a learned potential, quasi-harmonic to first order, at constant pressure, on a structure that the potential relaxed and DFT didn't gives MgSnF6 (R-3) a Cp at 300 K (MLIP) of 164.0 J/(mol K).

PET-OMat, quasi-harmonic to first order, at constant pressure (on a structure that the potential relaxed and DFT didn't) predicts that iron(III) niobate (FeNbO4) (C2/m, #12) has a Cp at 300 K (MLIP) of 115.8 J/(mol K).

a learned potential, quasi-harmonic to first order, at constant pressure, on a structure that the potential relaxed and DFT didn't gives Cd2Y (P6/mmm, #191) a Cp at 300 K (MLIP) of 74.7 J/(mol K).

a learned potential, quasi-harmonic to first order, at constant pressure, on a structure that the potential relaxed and DFT didn't predicts that Nb2ScSn3Zr3 (P6_3/mcm, #193) has a Cp at 300 K (MLIP) of 216.9 J/(mol K).

a learned potential, quasi-harmonic to first order, at constant pressure, on a structure that the potential relaxed and DFT didn't gives MgSiTc (P4/nmm, #129) a Cp at 300 K (MLIP) of 67.8 J/(mol K).

PET-OMat, quasi-harmonic to first order, at constant pressure (on a structure that the potential relaxed and DFT didn't) gives LuRu2Si2 (I4/mmm, #139) a Cp at 300 K (MLIP) of 112.0 J/(mol K).

PET-OMAD, quasi-harmonic to first order, at constant pressure (on a structure that the potential relaxed and DFT didn't) predicts that half-Heusler MgPtSb has a Cp at 300 K (MLIP) of 72.6 J/(mol K).

PET-OMAD, quasi-harmonic to first order, at constant pressure (on a structure that the potential relaxed and DFT didn't) predicts that AgPdSr (Imm2, #44) has a Cp at 300 K (MLIP) of 75.9 J/(mol K).

a learned potential, quasi-harmonic to first order, at constant pressure, on a structure that the potential relaxed and DFT didn't gives BBiMgPd6 (F-43m, #216) a Cp at 300 K (MLIP) of 212.4 J/(mol K).

PET-OMAD, quasi-harmonic to first order, at constant pressure (on a structure that the potential relaxed and DFT didn't) gives corundum-type cobalt(III) oxide (Co2O3) a Cp at 300 K (MLIP) of 84.5 J/(mol K).

PET-OMat, quasi-harmonic to first order, at constant pressure (on a structure that the potential relaxed and DFT didn't) predicts that GeLiNi3 (R3m, #160) has a Cp at 300 K (MLIP) of 114.5 J/(mol K).

PET-OMAD, quasi-harmonic to first order, at constant pressure (on a structure that the potential relaxed and DFT didn't) predicts that MoPZr (P-62m, #189) has a Cp at 300 K (MLIP) of 67.8 J/(mol K).

a learned potential, quasi-harmonic to first order, at constant pressure, on a structure that the potential relaxed and DFT didn't gives CuGa2Ti (P4/mmm, #123) a Cp at 300 K (MLIP) of 96.0 J/(mol K).

PET-OMAD, quasi-harmonic to first order, at constant pressure (on a structure that the potential relaxed and DFT didn't) gives half-Heusler IrSbZr a Cp at 300 K (MLIP) of 72.3 J/(mol K).

PET-OMAD, quasi-harmonic to first order, at constant pressure (on a structure that the potential relaxed and DFT didn't) predicts that BaZr(BO3)2 (R-3) has a Cp at 300 K (MLIP) of 170 J/(mol K).

PET-MAD, quasi-harmonic to first order, at constant pressure (on a structure that the potential relaxed and DFT didn't) gives GeNa2Se4Zn (I-42m, #121) a Cp at 300 K (MLIP) of 201.6 J/(mol K).